wurtzite CdS [P63mc] / SevenNet-0+D3(BJ) (machine-learned potential) / cell volume V 101.3 Å³ / number of atoms in the cell 4 / volume per atom 25.31 Å³
Zn2Au2ScSr [C2/m] / DFT-HSE06 / cell volume V 264.0 Å³ / number of atoms in the cell 12 / volume per atom 22.00 Å³
Al2Ru2Ce [P-3m1] / DFT-r2SCAN / cell volume V (Z = 1) 89.65 Å³
TaZrHfSe6 [P3m1] / r2SCAN+D3(BJ) / cell volume V (Z = 1) 217.2 Å³ / volume per atom 24.14 Å³
Al10Ga2CoSc2 [P4/mmm] / DFT-PBEsol / cell volume V 243.0 Å³ / number of atoms in the cell 15
GaInBi2O6 [R3] / MACE-MPA-0 (machine-learned potential) / cell volume V (hexagonal axes) 427.5 Å³ / number of formula units Z 3 / volume per atom 14.25 Å³
Rb2UGeTe4 [P2/m] / r2SCAN+rVV10 / cell volume V (Z = 1) 291.7 Å³ / volume per atom 36.46 Å³
ScPdZnF7 [P-1] / DFT-r2SCAN / cell volume V (Z = 2) 258.0 Å³